DFT results

crystal; symmetry; system; theory; a [angstrom]; crystal density [g/cc]; mean NN distance [angstrom]; minimum distance from K to its nearest neighbors [angstrom]; longest K bond length in the first coordination shell [angstrom]; volume change [%]; expt.
rock-salt KBr; Fm-3m; at 6 GPa; PBEsol; 6.087; 3.505; 3.044; 3.044; 3.044; -19.95; "KBr (Fm-3m) at ambient pressure: density 2.7 g/cm³ (298 K); KBr (cubic, Fm-3m) at ambient pressure: a = 6.57 Å"